Computed values

We ran r2SCAN+rVV10, against HSE06's band edges on a H interstitial in BeCdPo<sub>2</sub> [I-42d] and found that its depth of the donor charge transition level from the CBM is 0.60 eV, its acceptor energy level E<sub>A</sub> measured from the top of the valence band is 0.52 eV, its deepest defect level measured from the nearest band edge is 0.52 eV and its H⁺ interstitial formation energy at the valence band edge is 1.36 eV.
We ran r2SCAN with spin–orbit coupling on p-type transport in Li<sub>2</sub>B<sub>6</sub>O<sub>9</sub>F<sub>2</sub> [Cc] (remark: The holes are so heavy that they may hop rather than move in bands, which the calculation assumes) and found that its thermopower S with 1e+18 carriers/cm³ at 600 K is 771 uV/K, its thermopower S with 1e+19 carriers/cm³ at 600 K is 572 uV/K, its thermopower S with 1e+20 carriers/cm³ at 600 K is 374 uV/K and its thermopower S with 1e+21 carriers/cm³ at 600 K is 172 uV/K.
We ran DFT (PBEsol) on SiSn [P63mc] (+3% biaxial strain in the (0001) plane) and found that its theoretical energy band gap is 0.0 eV.
We ran DFT (r2SCAN) on a (110) slab of AlN [Fm-3m] (terminated by a half-occupied layer of AlN over AlN) and found that its vertical relaxation of surface aluminum (negative towards the centre of the slab) is -0.20 Å and its vertical relaxation of surface nitrogen (negative towards the centre of the slab) is -0.05 Å.
When hcp Ru [P6<sub>3</sub>/mmc] is calculated with DFT (PBEsol), the electronic DOS in a window of about ±0.4 eV centered on the Fermi energy is 0.767 states/eV per atom.
When Cu<sub>2</sub>ZnCl<sub>4</sub> [I-42m] is calculated with DFT (PBEsol), the lowest Γ-point phonon frequency excluding acoustic modes (imaginary reported as negative) is 58.14 1/cm, the average ε<sub>∞</sub> is 4.125 and the static refractive index n(0) averaged over directions is 2.031.
When LaBiSe [P4/nmm] is calculated with r2SCAN+rVV10, the unscreened Drude plasma frequency ħω_p is 5.08 eV, the minimum principal-axis bare plasma energy ħω_p,min is 0.42 eV, the solar energy absorption of an opaque layer is 45 %, the luminous transmittance T<sub>lum</sub> for a 10 nm thin film is 54 % and the average interband dielectric loss factor ε″ over the 800–2500 nm band is 7.0.
When Ca<sub>2</sub>Pt<sub>2</sub>Al<sub>3</sub> [C2/m] is calculated with DFT (r2SCAN), the C<sub>abs</sub>/V of a small sphere in water (400–700 nm) is 24 μm²/μm³ and the C<sub>abs</sub>/V of a small sphere in water (700–1350 nm) is 6.4 μm²/μm³.